First-principles data

gadolinium chloride (GdCl3) (P63/m) by r2SCAN → EFG Vzz (Gd) -7.02 ×10²¹ V/m², quadrupole asymmetry parameter for gadolinium 0.00, Gd quadrupolar coupling constant CQ (absolute value) 216 MHz, highest ν_NQR(Gd) 108 MHz, EFG Vzz (Cl) -5.40 ×10²¹ V/m², quadrupole asymmetry parameter for chlorine 0.40